formula  symmetry  case  functional  remark  mean electron mass [electron masses]
cesium zinc phosphate (CsZnPO4)  Pnma  -  r2SCAN  -  0.45
Fr3CaMn2F9  P-3m1  -  r2SCAN+U  -  0.41
MgMnF6  R-3  -  r2SCAN+U  -  6.00
K3Tl3PbBr8  R-3m  -  r2SCAN+rVV10  -  0.68
Pb4GeS2Se3  R-3m  -  r2SCAN  doubtful  0.15
RbLi2AsS4  I-42m  -  r2SCAN  -  0.68
MgPb3S4  P3m1  -  vdW-DF-cx  -  0.53
Li3US4  I4/mmm  -  r2SCAN  -  4.50
SiSe2  Ibam  +1.5% uniaxial strain along [100]  r2SCAN+D3(BJ)  doubtful: it relaxed to a cell whose proportions differ from the given one's by over 8%  0.67
Ca5Te3O14  Cmce  -  r2SCAN  -  0.54